1. Ag₂CdGeS₂Se₂ (Fmm2, orthorhombic): GGA-PBEsol unit cell volume (Z = 4) 766.1 Å³, volume per atom 23.94 Å³
2. TiRhCuSn (F-43m): PET-OMat-S (machine-learned potential) unit cell volume 250.9 Å³, number of formula units Z 4
3. SrAg2SiS4 (I-42m): r²SCAN unit cell volume (16 atoms) 351.2 Å³
4. Cu3Au-type HfRh₃: MACE-MPA-0 (machine-learned potential) unit cell volume 61.86 Å³, number of formula units Z 1
5. C₁₆H₁₄O₆ (Pba2, orthorhombic): r2SCAN+rVV10 unit cell volume 633.6 Å³, number of atoms in the cell 72
6. OsBe2 (Fd-3m): r²SCAN unit cell volume (Z = 8) 229.4 Å³
7. SrSe₂ (C2/c, monoclinic): r²SCAN unit cell volume (Z = 4) 353.0 Å³, volume per atom 29.42 Å³
8. rock-salt AlP (Fm-3m): r²SCAN unit cell volume 128.2 Å³, number of atoms in the cell 8
9. Cu₂SiSe₃ (Cc, monoclinic): r²SCAN unit cell volume (24 atoms) 495.4 Å³
10. LaMn₃Cr₄O₁₂ (Im-3, cubic): HSE unit cell volume (40 atoms) 402.0 Å³
11. WMo (Fd-3m): r²SCAN unit cell volume (16 atoms) 252.4 Å³, volume per atom 15.77 Å³
12. CaZnSi (P6₃/mmc, hexagonal): r²SCAN unit cell volume (Z = 2) 126.2 Å³, volume per atom 21.04 Å³
13. BiSbSeTe₂ (Cm, monoclinic): PET-MAD-S 1.6+D3(BJ) (machine-learned potential) unit cell volume 636.4 Å³, number of formula units Z 4
14. Ca₃PBrCl₂ (P4/mmm, tetragonal): BEEF-vdW unit cell volume (7 atoms) 196.4 Å³
15. AgPdO₂ (I4₁/amd, tetragonal): r²SCAN unit cell volume 433.0 Å³, number of formula units Z 8
16. Tl₄Cr₂F₂I₃Cl₃ (C2, monoclinic): r²SCAN unit cell volume (28 atoms) 803.7 Å³
17. Hf₃ZrO₂ (C2/m, monoclinic): HSEsol unit cell volume 361.0 Å³, number of formula units Z 4
18. MgZnO₂ (Cm, monoclinic): MACE-MPA-0 (machine-learned potential) unit cell volume 294.9 Å³, number of formula units Z 6, volume per atom 12.29 Å³
19. In₃GaP₃Sb (Pm, monoclinic): rSCAN unit cell volume 211.3 Å³, number of formula units Z 1, volume per atom 26.42 Å³
20. tin(II) oxide (SnO) (Fm-3m, cubic): vdW-DF-cx unit cell volume (8 atoms) 129.3 Å³, volume per atom 16.16 Å³
21. PtAu3 (P4/mmm): GGA-PBEsol unit cell volume (4 atoms) 66.74 Å³
22. TiCo2Al5 (P2/m): GGA-PBEsol unit cell volume (8 atoms) 109.2 Å³, volume per atom 13.64 Å³
23. MgZrAlB₆ (Pbam, orthorhombic): r²SCAN unit cell volume 337.3 Å³, number of formula units Z 4, volume per atom 9.370 Å³
24. TaO2Cl (P4/mmm): r²SCAN unit cell volume (4 atoms) 74.06 Å³